DFT results

Compound & Space group & Case & Method & Remark & Result & experiment \\
\hline
monoclinic copper aluminate & Cm & 600 K & DFT (r2SCAN) & - & phonon frequency below which 50% of the heat is carried 71 1/cm; phonon frequency below which 90% of the heat is carried 303 1/cm & - \\
Mg2HfPd8 & C2/m & - & DFT (r2SCAN) & - & calculated E$_g$ 0.00 eV & - \\
monoclinic HfTi$_4$Mn & C2/m & -3.6% biaxial strain parallel to (001), zero out-of-plane strain & DFT (LDA) & - & calculated E$_g$ 0.00 eV & - \\
cubic Cu$_4$AuSb & F$\bar{4}$3m & - & DFT (r2SCAN) & - & interband ε$_2$ at 0.5 eV 98; interband ε$_2$ at 0.75 eV 78; interband ε$_2$ at 1 eV 65; interband ε$_2$ at 1.25 eV 63; interband ε$_2$ at 1.5 eV 28; interband ε$_2$ at 2 eV 16 & - \\
rhombohedral Sb$_4$Te$_3$ & R$\bar{3}$m & - & r²SCAN+rVV10 & - & incompressibility 34 GPa & - \\
cubic ordered NaTa$_{0.75}$Nb$_{0.25}$O$_3$ & Im$\bar{3}$m & - & hybrid DFT (HSE06) & - & heat of formation -2.72 eV/atom & - \\
HgGa4Sb4Te & R3m & (11-20) surface, 4.4 Å film & optPBE-vdW & doubtful: it includes the strain energy of another functional's geometry & γ$_{surf}$ 0.38 J/m² & - \\
triclinic C$_{20}$H$_{34}$N$_4$O$_{18}$U$_2$ & P$\bar{1}$ & - & r²SCAN+rVV10 & - & formation energy relative to the convex hull 159 meV/atom; atomisation energy per atom 4.81 eV/atom; volumetric mass density 2.58 g/cm3; formation energy with SOC -0.756 eV/atom & - \\
tetragonal WFe$_3$ & P4/mmm & - & DFT (r2SCAN) & - & net magnetization 1.67 μB per atom & - \\
CaMnFeNbN4 & P-421m & (102) surface & DFT (r2SCAN) & - & γ$_{surf}$ 1.53 J/m² & - \\
amorphous AlLaHfO$_x$ (Al:La:Hf = 45:32:23) & - & - & r²SCAN+rVV10 & a learned potential made the glass & harmonic vibrational heat capacity per unit mass at 500 K 0.464 J g⁻¹ K⁻¹; harmonic vibrational heat capacity per unit mass at 600 K 0.481 J g⁻¹ K⁻¹ & - \\
tetragonal MgBe$_2$S$_3$ & I$\bar{4}$m2 & - & hybrid DFT (HSE06) & - & heat of formation -1.25 eV/atom & - \\
Sc6MnBi2 & P-62m & - & DFT (r2SCAN) & - & Sc 3d contribution to N(E$_F$) in states per eV per Sc atom 0.54; Mn 3d contribution to N(E$_F$) in states per eV per Mn atom 0.092; Bi 6s contribution to N(E$_F$) in states per eV per Bi atom 0.002; Bi 6p contribution to N(E$_F$) in states per eV per Bi atom 0.045 & - \\
cubic Sr$_2$AlVO$_6$ & Fm$\bar{3}$m & - & DFT (PBEsol) & - & incompressibility 186 GPa & - \\
CoH2Br2 & C2/m & - & r²SCAN+U+rVV10 & - & hole effective mass parallel to the layers 1.6 m_e; density of states effective mass of holes 5.1 m_e; effective density of states for holes at room temperature 2.9e+20 per cm³; valence-band separation E$_{v1}$ − E$_{v2}$ within the VBM spin channel 0.00 eV; energy distance to the opposite-spin VBM 0.51 eV & - \\
trigonal SnInAsSe & P3m1 & - & PET-OMAD-S+D3(BJ) (machine-learned potential) & - & softest optical mode frequency at q = 0 (negative if unstable) 37.79 1/cm & - \\
GdRh3C & Pm-3m & - & DFT (r2SCAN) & - & log-log slope of magnetic moment versus volume 0.03; bulk modulus (K) 209 GPa & - \\
monoclinic CuGa$_2$O$_2$(PO$_4$) & C2 & (20$\bar{1}$)-oriented surface & DFT (r2SCAN) & - & γ$_{surf}$ 0.84 J/m² & - \\
film of P4/mmm NbRu(111) on Cmc2$_1$ Cs$_2$S$_3$(110) & - & - & r²SCAN+rVV10 & - & shortest film–substrate distance 2.37 angstrom; interface dipole 1.15 eV & - \\
monoclinic K$_3$Bi$_2$PuSe$_6$ & C2/m & - & r²SCAN+rVV10 shifted to the HSE06 gap & - & calculated absorption onset energy minus bandgap 1.00 eV; lowest photon energy with direct absorption coefficient α$_{dir}$ ≥ 10 μm⁻¹ 3.97 eV; direct-transition absorption coefficient α(589 nm) 0.00 per μm; ideal solar cell efficiency for a 0.5 μm thick absorber with direct absorption only 3.8 % & - \\
trigonal erbium oxysulfide & P$\bar{3}$m1 & conduction electrons & hybrid DFT (HSE06) & - & absolute Seebeck coefficient S(T = 900 K) at doping level N = 1e+18 cm⁻³ -666 μV/K; absolute Seebeck coefficient S(T = 900 K) at doping level N = 1e+19 cm⁻³ -468 μV/K; absolute Seebeck coefficient S(T = 900 K) at doping level N = 1e+20 cm⁻³ -275 μV/K; absolute Seebeck coefficient S(T = 900 K) at doping level N = 1e+21 cm⁻³ -114 μV/K & - \\
tetragonal tungsten oxytetrabromide & I4 & 600 K & r²SCAN+rVV10 & - & phonon thermal conductivity along the a axis 0.42 W/mK; lattice thermal conductivity κ$_l$ in the b direction 0.42 W/mK; c-axis lattice thermal conductivity 3.0 W/mK & - \\
orthorhombic Cs$_2$CaZnAs$_2$ & Ibam & - & r²SCAN+rVV10 & - & energy offset between the first and second valence bands 0.16 eV & - \\
trigonal AgPt$_2$Se$_3$ & P$\bar{3}$m1 & - & DFT (r2SCAN) & - & vibrational Helmholtz free energy at 50 K 26 meV/atom; vibrational Helmholtz free energy at 100 K 20 meV/atom; vibrational Helmholtz free energy at 200 K -3 meV/atom; vibrational Helmholtz free energy at 298 K -37 meV/atom; vibrational Helmholtz free energy at 600 K -186 meV/atom; vibrational Helmholtz free energy at 1000 K -443 meV/atom & - \\
MgHf5Rh6 & Immm & - & DFT (r2SCAN) & - & hyperbolic bandwidth 0.00 eV; average imaginary part of the interband relative permittivity (800–2500 nm) 27 & - \\
triclinic PaPuV$_2$O$_8$ & P1 & - & r²SCAN+U & - & formation energy relative to the convex hull 39 meV/atom; volumetric mass density 8.27 g/cm3 & - \\
orthorhombic VCr$_2$AlB$_4$ & Pmmm & - & DFT (r2SCAN) & - & heat of formation -0.56 eV/atom & - \\
film of Pnma PdGe(111) on Fm$\bar{3}$m ThO$_2$(111) & - & - & r²SCAN+rVV10 & this method failed a lab check: work of separation & work of separation W$_{sep}$ 0.91 J/m² & - \\
monoclinic Y$_2$Pd$_2$Cu & C2/m & - & DFT (r2SCAN) & - & electric field gradient V$_{zz}$ at Cu 4.16 ×10²¹ V/m²; Cu quadrupolar asymmetry parameter η$_Q$ 0.79; magnitude of the Cu quadrupole coupling constant 22.1 MHz; highest Cu NQR frequency 12.2 MHz & - \\
NaCl-type calcium telluride & - & - & the RPA on formation and cohesion (on r²SCAN's orbitals) & - & E$_{coh}$ (RPA) 3.77 eV/atom; formation energy in the random phase approximation -1.89 eV/atom & cohesive energy = 662 kJ/mol (heats of formation), formation enthalpy = -263.6 kJ/mol, or -1.366 eV/atom (B1, 298.15 K) \\
CdZnTeSe & R3m & - & r²SCAN+rVV10 shifted to the HSE06 gap & - & ordinary index n$_o$ at 589 nm (E ⊥ c) 2.84; RI at 589 nm (along c) 2.92 & - \\
rhombohedral Rb$_4$Y$_3$PuTe$_8$ & R$\bar{3}$m & - & r²SCAN+rVV10 shifted to the HSE06 gap & - & long-wavelength refractive index 2.36; high-frequency dielectric constant 5.59; n at 589 nm 2.57; Δn(λ → ∞) 0.154; birefringence at 589 nm 0.248; lowest photon energy with direct absorption coefficient α$_{dir}$ ≥ 1 μm⁻¹ 2.42 eV & - \\